DFT results

rhombohedral HfNb3WC5 (R3m, rhombohedral), titanium on the tungsten site (TiW), substituted fraction x = 1/4 | PBEsol | density of states within about 0.4 eV of the Fermi level: 0.315 states/eV per atom
hexagonal Hf5NbN6 (P-6m2, hexagonal), oxygen on the nitrogen site (ON) (site 3 of 3), substituted fraction x = 1/24 | HSEsol | density of states within about 0.4 eV of the Fermi level: 0.209 states/eV per atom
trigonal Mg3Cu2Pb2P4 (P-3m1, trigonal) | HSE06 | density of states within about 0.4 eV of the Fermi level: 0.115 states/eV per atom
V2Ru2CoNiPt2 (Pmmm), 2 + 2 superlattice | PBEsol | density of states within about 0.4 eV of the Fermi level: 0.897 states/eV per atom